DFT results

We ran r2SCAN+rVV10 on B21.9Ge6.8Si6.8Zn2.3O62.3 glass (remark: a learned potential made the glass; the cells have voids) and found that its vibrational entropy at 300 K is 1.85 k_B per atom and its zero-point energy is 112 meV/atom.
When germanium-tellurium-sulfur glass (17 at.% Ge, 33 at.% Te and 50 at.% S) is calculated with r2SCAN+rVV10 (remark: a learned potential made the glass), the vibrational entropy at 300 K is 4.56 k_B per atom and the zero-point energy is 33.6 meV/atom.
When Hf20.5Nb11O68.5 glass is calculated with r2SCAN+rVV10 (remark: a learned potential made the glass), the vibrational entropy at 300 K is 2.36 k_B per atom and the zero-point energy is 69.7 meV/atom.
When amorphous C63Si16H14N7 at 2.438 g/cm³ is calculated with r2SCAN+rVV10 (remark: a learned potential made the glass), the vibrational entropy at 300 K is 0.856 k_B per atom and the zero-point energy is 163 meV/atom.
When amorphous Hf62Si38 oxynitride with 27% N is calculated with r2SCAN+rVV10 (remark: a learned potential made the glass), the vibrational entropy at 300 K is 2.12 k_B per atom and the zero-point energy is 82.5 meV/atom.
We ran r2SCAN+rVV10 on Al29.4Mg10.1La2.5O58 glass (remark: a learned potential made the glass) and found that its vibrational entropy at 300 K is 1.74 k_B per atom and its zero-point energy is 85.0 meV/atom.
When Bi13.1Ta11.1Hf9.4O66.3 glass is calculated with r2SCAN+rVV10 (remark: a learned potential made the glass), the vibrational entropy at 300 K is 2.81 k_B per atom and the zero-point energy is 62.7 meV/atom.
We ran r2SCAN+rVV10 on germanium-silicon-tellurium glass (36 at.% Ge, 27 at.% Si and 37 at.% Te) (remark: a learned potential made the glass) and found that its vibrational entropy at 300 K is 4.46 k_B per atom and its zero-point energy is 32.8 meV/atom.
When Si:H glass (34 at.% H, mass density 2.067 g cm⁻³) is calculated with r2SCAN+rVV10 (remark: a learned potential made the glass), the vibrational entropy at 300 K is 1.90 k_B per atom and the zero-point energy is 111 meV/atom.
When silicon-antimony-tellurium-selenium glass (39 at.% Si, 19 at.% Sb, 11 at.% Te and 31 at.% Se) is calculated with r2SCAN+rVV10 (remark: a learned potential made the glass), the vibrational entropy at 300 K is 4.23 k_B per atom and the zero-point energy is 37.2 meV/atom.
When In22.6Ge9.3Zr5.2O62.9 glass is calculated with r2SCAN+rVV10 (remark: a learned potential made the glass), the vibrational entropy at 300 K is 2.53 k_B per atom and the zero-point energy is 66.3 meV/atom.
When non-crystalline tungsten-boron (63 at.% W and 37 at.% B) is calculated with r2SCAN meta-GGA (remark: a learned potential made the glass), the vibrational entropy at 300 K is 3.15 k_B per atom and the zero-point energy is 55.3 meV/atom.
When Si0.94Zr0.06O0.096N1.27 glass is calculated with r2SCAN+rVV10 (remark: a learned potential made the glass), the vibrational entropy at 300 K is 1.24 k_B per atom and the zero-point energy is 110 meV/atom.
We ran r2SCAN+rVV10 on amorphous Si80N20 at 2.373 g/cm³ (remark: a learned potential made the glass) and found that its vibrational entropy at 300 K is 2.09 k_B per atom and its zero-point energy is 73.3 meV/atom.
We ran r2SCAN+rVV10 on Si0.812N0.188:H glass (15 at.% H, mass density 2.211 g cm⁻³) (remark: a learned potential made the glass) and found that its vibrational entropy at 300 K is 1.92 k_B per atom and its zero-point energy is 94.8 meV/atom.
When Al24.6Zn8.2Na6Si4.3O56.8 glass is calculated with r2SCAN+rVV10 (remark: a learned potential made the glass), the vibrational entropy at 300 K is 2.00 k_B per atom and the zero-point energy is 83.3 meV/atom.
We ran r2SCAN+rVV10 on La19.1Zr14.4Ta2.5O63.9 glass (remark: a learned potential made the glass) and found that its vibrational entropy at 300 K is 2.75 k_B per atom and its zero-point energy is 58.4 meV/atom.
When amorphous Hf70Y30 oxynitride with 40% N is calculated with r2SCAN+rVV10 (remark: a learned potential made the glass), the vibrational entropy at 300 K is 2.57 k_B per atom and the zero-point energy is 64.7 meV/atom.
When Si27.9Mg6.8B3O53N9.4 glass is calculated with r2SCAN+rVV10 (remark: a learned potential made the glass; the cells have voids), the vibrational entropy at 300 K is 1.62 k_B per atom and the zero-point energy is 103 meV/atom.
We ran r2SCAN+rVV10 on amorphous Si60H30C10 at 1.992 g/cm³ (remark: a learned potential made the glass; the alloy has partly unmixed) and found that its vibrational entropy at 300 K is 1.92 k_B per atom and its zero-point energy is 128 meV/atom.
When B23.2Si15.5O52.1N9.2 glass is calculated with r2SCAN+rVV10 (remark: a learned potential made the glass), the vibrational entropy at 300 K is 1.55 k_B per atom and the zero-point energy is 121 meV/atom.
We ran r2SCAN+rVV10 on germanium-tellurium-selenium glass (48 at.% Ge, 12 at.% Te and 40 at.% Se) (remark: a learned potential made the glass) and found that its vibrational entropy at 300 K is 4.98 k_B per atom and its zero-point energy is 25.1 meV/atom.
We ran r2SCAN+rVV10 on La20.3Hf10.8Ba10.4O50.9N7.6 glass (remark: a learned potential made the glass) and found that its vibrational entropy at 300 K is 3.26 k_B per atom and its zero-point energy is 50.3 meV/atom.
We ran r2SCAN+rVV10 on Si18.3P7.7Al7.3O66.7 glass (remark: a learned potential made the glass) and found that its vibrational entropy at 300 K is 1.73 k_B per atom and its zero-point energy is 103 meV/atom.